Calculated properties

DFT-r2SCAN run on Zr5C4N in R-3m finished: small-sphere absorption in water over the 400–700 nm range = 13 μm²/μm³, small-sphere absorption in water over the 700–1350 nm range = 8.5 μm²/μm³
DFT-r2SCAN run on cubic Ba2InRhO6 in Fm-3m finished: small-sphere absorption in water over the 400–700 nm range = 8.8 μm²/μm³, small-sphere absorption in water over the 700–1350 nm range = 4.2 μm²/μm³
DFT-r2SCAN run on Y2Pt6Ge in C2/m finished: small-sphere absorption in water over the 400–700 nm range = 15 μm²/μm³, small-sphere absorption in water over the 700–1350 nm range = 4.5 μm²/μm³
DFT-r2SCAN run on NiPtSb in P21/m finished: small-sphere absorption in water over the 400–700 nm range = 15 μm²/μm³, small-sphere absorption in water over the 700–1350 nm range = 5.9 μm²/μm³
DFT-r2SCAN run on cubic ScFe4Ru in F-43m finished: small-sphere absorption in water over the 400–700 nm range = 12 μm²/μm³, small-sphere absorption in water over the 700–1350 nm range = 3.2 μm²/μm³
DFT-r2SCAN run on orthorhombic Zr3Ni5 in Cmcm finished: small-sphere absorption in water over the 400–700 nm range = 13 μm²/μm³, small-sphere absorption in water over the 700–1350 nm range = 3.9 μm²/μm³
DFT-r2SCAN run on cubic PrCr2Al20 in Fd-3m finished: small-sphere absorption in water over the 400–700 nm range = 10 μm²/μm³, small-sphere absorption in water over the 700–1350 nm range = 2.3 μm²/μm³
DFT-r2SCAN run on orthorhombic Pd5Bi6 in Immm finished: small-sphere absorption in water over the 400–700 nm range = 17 μm²/μm³, small-sphere absorption in water over the 700–1350 nm range = 4.3 μm²/μm³
DFT-r2SCAN run on cubic ScCoPdGa in F-43m finished: small-sphere absorption in water over the 400–700 nm range = 19 μm²/μm³, small-sphere absorption in water over the 700–1350 nm range = 5.1 μm²/μm³
DFT-r2SCAN run on orthorhombic Y3GaSi in Cmmm finished: small-sphere absorption in water over the 400–700 nm range = 21 μm²/μm³, small-sphere absorption in water over the 700–1350 nm range = 5.1 μm²/μm³
DFT-r2SCAN run on Sc2MgPd9 in P4/mmm finished: small-sphere absorption in water over the 400–700 nm range = 11 μm²/μm³, small-sphere absorption in water over the 700–1350 nm range = 7.4 μm²/μm³
DFT-r2SCAN run on Ca5ScMg6 in Immm finished: small-sphere absorption in water over the 400–700 nm range = 32 μm²/μm³, small-sphere absorption in water over the 700–1350 nm range = 7.6 μm²/μm³
DFT-r2SCAN run on orthorhombic Sr2Au3In2 in Cmcm finished: small-sphere absorption in water over the 400–700 nm range = 21 μm²/μm³, small-sphere absorption in water over the 700–1350 nm range = 6.6 μm²/μm³
DFT-r2SCAN run on orthorhombic SrAg2BSe4 in I222 finished: small-sphere absorption in water over the 400–700 nm range = 4.9 μm²/μm³, small-sphere absorption in water over the 700–1350 nm range = 13 μm²/μm³
DFT-r2SCAN run on tetragonal ZrPtH in P4/nmm finished: small-sphere absorption in water over the 400–700 nm range = 10 μm²/μm³, small-sphere absorption in water over the 700–1350 nm range = 7.1 μm²/μm³
DFT-r2SCAN run on cubic ordered Sr0.5Ca0.5Pd in Fm-3m finished: small-sphere absorption in water over the 400–700 nm range = 35 μm²/μm³, small-sphere absorption in water over the 700–1350 nm range = 4.5 μm²/μm³